Computed values

Q: What does r2SCAN give for ScHfCuZn (F-43m)?
A: The net magnetic moment μ is 0.2 μ_B/atom.

Task: estimate the r2SCAN result for monoclinic Na2AgNpSe4 (P2/m, monoclinic).
Answer: net magnetic moment μ 0.3 μ_B/atom

Q: What does r2SCAN+U give for trigonal RbGaUBr6 (P-31c, trigonal)?
A: The net magnetic moment μ is 0.2 μ_B/atom.

Q: What does r2SCAN+rVV10 give for hexagonal Y5Bi3 (P63/mcm, hexagonal) (remark: the magnetic order is undecided)?
A: The net magnetic moment μ is 0.2 μ_B/atom.

Task: estimate the r2SCAN result for B2 FeCo (Pm-3m, cubic).
Answer: net magnetic moment μ 2.4 μ_B/atom
As measured, FeCo (Pm-3m) has a saturation moment per atom of 2.35 μB (CsCl type (B2), atomically ordered).

Q: What does r2SCAN+U give for rhombohedral Bi2MgMnO6 (R3, rhombohedral)?
A: The net magnetic moment μ is 0.0 μ_B/atom.

Q: What does r2SCAN give for tetragonal YScMg6 (P4/mmm, tetragonal)?
A: The net magnetic moment μ is 0.0 μ_B/atom.

Q: What does r2SCAN+rVV10 give for rhombohedral Ba2AgAl (R3m, rhombohedral)?
A: The net magnetic moment μ is 0.1 μ_B/atom.

Task: estimate the HSE06 result for orthorhombic CaBi2O(BO3)2 (Pnma, orthorhombic).
Answer: net magnetic moment μ 0.0 μ_B/atom

Q: What does r2SCAN give for orthorhombic Y2Mn3Al9 (Cmcm, orthorhombic)?
A: The net magnetic moment μ is 0.6 μ_B/atom.

Task: estimate the r2SCAN+rVV10 result for orthorhombic Na3BaEu2BiSb2 (Amm2, orthorhombic).
Answer: net magnetic moment μ 0.0 μ_B/atom

Task: estimate the HSE06 result for PbMn2F6 (P-31m) (spins ferromagnetic).
Answer: net magnetic moment μ 1.1 μ_B/atom

Task: estimate the SCAN result for haydeeite (Cu3Mg(OH)6Cl2).
Answer: net magnetic moment μ 0.2 μ_B/atom

Q: What does r2SCAN give for tetragonal Zr4Al5 (I4/mmm, tetragonal)?
A: The net magnetic moment μ is 0.0 μ_B/atom.

Task: estimate the r2SCAN+rVV10 result for In6Se7 (P21/m).
Answer: net magnetic moment μ 0.0 μ_B/atom

Q: What does r2SCAN+rVV10 give for rhombohedral Sn5SbTe4 (R-3m, rhombohedral)?
A: The net magnetic moment μ is 0.0 μ_B/atom.

Task: estimate the r2SCAN+rVV10 result for tetragonal YRhBi2 (I4/mmm, tetragonal).
Answer: net magnetic moment μ 0.1 μ_B/atom

Q: What does r2SCAN give for cubic Mg4Co7As6 (Im-3m, cubic)?
A: The net magnetic moment μ is 0.0 μ_B/atom.

Task: estimate the HSE06 result for cubic Cr2AuSe4 (Fd-3m, cubic) (spins up-up-down-down).
Answer: net magnetic moment μ 0.0 μ_B/atom

Q: What does r2SCAN+rVV10 give for KCdGeAs2 (P-1)?
A: The net magnetic moment μ is 0.0 μ_B/atom.

Q: What does r2SCAN give for trigonal Sc5Ti3Mo2B14C3 (P3m1, trigonal)?
A: The net magnetic moment μ is 0.0 μ_B/atom.

Task: estimate the r2SCAN result for hexagonal Ti6SiTe2 (P-62m, hexagonal).
Answer: net magnetic moment μ 0.3 μ_B/atom

Q: What does r2SCAN give for rhombohedral AuInO2 (R-3m, rhombohedral)?
A: The net magnetic moment μ is 0.0 μ_B/atom.

Task: estimate the r2SCAN+rVV10 result for monoclinic Ca4Al2Si2O11 (C2, monoclinic).
Answer: net magnetic moment μ 0.0 μ_B/atom